DFT results

According to r²SCAN, Na2PbC2O6 in #148 has an E above hull of 27 meV/atom, a cohesive energy of 5.06 eV per atom, a density ρ of 4.34 g/cm³ and a formation energy per atom including spin-orbit coupling of -1.644 eV per atom.
According to r²SCAN, RuAlBa2O6 in #166 has an E above hull of 0.0 meV/atom, a cohesive energy of 5.66 eV per atom and a density ρ of 6.35 g/cm³.
At the r2SCAN+rVV10 level, C2H8Li2N10O3 in P-1 shows an E above hull of 210 meV/atom, a cohesive energy of 4.21 eV per atom and a density ρ of 1.73 g/cm³.
According to r²SCAN, PaLi2Na2S4 in #12 has an E above hull of 69 meV/atom, a cohesive energy of 4.22 eV per atom, a density ρ of 3.55 g/cm³ and a formation energy per atom including spin-orbit coupling of -1.606 eV per atom.
At the r²SCAN level, YCsO2 in #194 shows an E above hull of 0.0 meV/atom, a cohesive energy of 5.51 eV per atom and a density ρ of 5.71 g/cm³.
According to r2SCAN+rVV10, CsKBeBr4 in P21/m has an E above hull of 0.0 meV/atom, a cohesive energy of 3.36 eV per atom and a density ρ of 3.74 g/cm³.
At the r2SCAN+rVV10 level, TlPu2I6 in P-31m shows an E above hull of 21 meV/atom, a cohesive energy of 3.32 eV per atom, a density ρ of 5.90 g/cm³ and a formation energy per atom including spin-orbit coupling of -1.183 eV per atom.
At the r2SCAN+rVV10 level, LaBaCsCl6 in #163 shows an E above hull of 125 meV/atom, a cohesive energy of 4.38 eV per atom and a density ρ of 2.93 g/cm³.